DFT results

alpha-ThC2 (C2/c) by r2SCAN => enthalpy of formation -0.39 eV/atom; vs measured: formation enthalpy -117.2 kJ/mol (monoclinic, 298 K)
RbCaAs (P4/nmm) by r2SCAN+rVV10 => enthalpy of formation -1.04 eV/atom
TaPt (Pm-3m) by HSE06 (remark: doubtful: it includes the strain energy of another functional's geometry) => enthalpy of formation -0.35 eV/atom
MgPd$_6$Ga$_8$ (R$\bar{3}$) by r2SCAN => enthalpy of formation -0.57 eV/atom
ZrNiH3 (Cmcm) by r2SCAN => enthalpy of formation -0.49 eV/atom
Li8In (I4/mmm) by r2SCAN => enthalpy of formation -0.14 eV/atom
Ti$_6$MoRu$_5$ (Immm) by r2SCAN => enthalpy of formation -0.71 eV/atom
MnPt$_5$Ag$_2$ (I4/mmm) by r2SCAN => enthalpy of formation -0.25 eV/atom
Cs$_2$HSeI (P2$_1$/m) by r2SCAN => enthalpy of formation -1.27 eV/atom
Sc$_3$HfSi$_8$ (Pmm2) by LDA => enthalpy of formation -0.66 eV/atom
Li$_2$TaO$_3$ (C2) by r2SCAN => enthalpy of formation -2.66 eV/atom
A15 Cr$_3$Ir by r2SCAN => enthalpy of formation 0.14 eV/atom